First-principles data

At the r2SCAN level, SnICl (space group P3m1, #156) shows a conventional cell volume (Z = 1) of 110.8 Å³. At the r2SCAN+rVV10 level, Cs₃As₂Br₆Cl₃ (space group P3̄m1, #164) shows a conventional cell volume (Z = 1) of 447.2 Å³. According to r2SCAN, LiMn₃Pt₂Sn₃ (space group Imm2, #44) has a conventional cell volume of 355.7 Å³ and a number of atoms in the cell of 18. According to r2SCAN, Mg₂Pd₈P (space group P4/mmm, #123) has a conventional cell volume (11 atoms) of 166.4 Å³. According to r2SCAN+D3(BJ), SnHfBr₆ (space group C2/m, #12) (remark: doubtful: two programs disagree under rev-vdW-DF2) has a conventional cell volume (16 atoms) of 523.9 Å³ and a volume per atom of 32.74 Å³. At the r2SCAN+D3 level, Ca(OH)2·H2O (space group Pmc21) shows a conventional cell volume of 130.2 Å³ and a number of formula units Z of 2. At the PBEsol level, YInO3 (space group Pnma) shows a conventional cell volume (20 atoms) of 256.7 Å³. At the r2SCAN level, MgTa₂N₄ (space group Pnma, #62) shows a conventional cell volume (28 atoms) of 312.8 Å³. According to N12, NaAgAl₂S₄ (space group I4̄, #82) has a conventional cell volume (16 atoms) of 341.4 Å³. At the r2SCAN level, Li15Pd4 (space group I-43d) shows a conventional cell volume of 1191 Å³ and a number of atoms in the cell of 76. According to r2SCAN, K2Au3S2I (space group R-3m) has a conventional cell volume (hexagonal axes, 24 atoms) of 730.6 Å³. According to r2SCAN, PbSn(BO₃)₂ (space group R3̄c, #167) has a conventional cell volume (hexagonal axes, 60 atoms) of 728.4 Å³ and a volume per atom of 12.14 Å³. At the PBEsol level, Sn₅Pb₄Si (space group Cm, #8) shows a conventional cell volume (20 atoms) of 711.4 Å³ and a volume per atom of 35.57 Å³. At the PET-OMat-S+D3(BJ) (machine-learned potential) level, WSSe (space group Cm, #8) shows a conventional cell volume (30 atoms) of 564.3 Å³ and a volume per atom of 18.81 Å³. At the optB88-vdW level, SrLaN (space group P4/nmm) shows a conventional cell volume of 175.8 Å³ and a number of formula units Z of 2. According to r2SCAN, cubic perovskite SrFeO3 (space group Pm-3m) has a conventional cell volume of 56.10 Å³ and a number of formula units Z of 1. According to PBEsol, SrAu₅Ga (space group I4̄m2, #119) has a conventional cell volume of 269.6 Å³, a number of formula units Z of 2 and a volume per atom of 19.26 Å³. At the r2SCANh level, TbAgTe2 (space group P-421m) shows a conventional cell volume (8 atoms) of 240.0 Å³ and a volume per atom of 30.00 Å³. At the r2SCAN level, BiHfTaO₆ (space group Pna2₁, #33) shows a conventional cell volume of 475.2 Å³ and a number of formula units Z of 4. At the r2SCAN+rVV10 level, Bi₁₂SnO₁₉ (space group R3, #146) shows a conventional cell volume (hexagonal axes) of 1575 Å³, a number of formula units Z of 3 and a volume per atom of 16.41 Å³. According to r2SCAN+U, SrTi₄(PO₄)₆ (space group R3̄, #148) has a conventional cell volume (hexagonal axes) of 1361 Å³ and a number of atoms in the cell of 105. At the PBE+D3(BJ) level, W₂MoReS₈ (space group Pm, #6) shows a conventional cell volume of 205.6 Å³ and a number of atoms in the cell of 12. According to r2SCAN+rVV10, PoO₂ (space group Fm3̄m, #225) has a conventional cell volume (Z = 4) of 160.8 Å³. According to PBEsol, BaGe₂O₅ (space group P1̄, #2) has a conventional cell volume (16 atoms) of 197.8 Å³ and a volume per atom of 12.37 Å³. At the rVV10 level, vacancy-ordered double perovskite Cs₂SnCl₆ (space group Fm3̄m, #225) shows a conventional cell volume (Z = 4) of 1093 Å³ and a volume per atom of 30.36 Å³. According to HSE06, InGaAl₂BP₅ (space group Cm, #8) has a conventional cell volume (20 atoms) of 386.0 Å³ and a volume per atom of 19.30 Å³. At the PET-OMAD-S (machine-learned potential) level, CaMgZn₄As₄ (space group P2/m, #10) shows a conventional cell volume of 195.7 Å³ and a number of formula units Z of 1. According to PBE, In₅As₂Sb₃ (space group R3m, #160) has a conventional cell volume (hexagonal axes) of 1011 Å³ and a number of atoms in the cell of 30. At the PBE level, CsSc(SeO₃)₂ (space group P6₃mc, #186) shows a conventional cell volume (Z = 2) of 406.2 Å³. At the BEEF-vdW level, Ge2Sn3S4Se6 (space group P3m1) shows a conventional cell volume of 396.6 Å³ and a number of formula units Z of 1. At the PBE level, rutile-type SiO₂ shows a conventional cell volume (6 atoms) of 48.06 Å³ and a volume per atom of 8.009 Å³. At the vdW-DF3-opt2 level, ScCl₃ (space group R3̄, #148) shows a conventional cell volume (hexagonal axes) of 604.1 Å³ and a number of formula units Z of 6.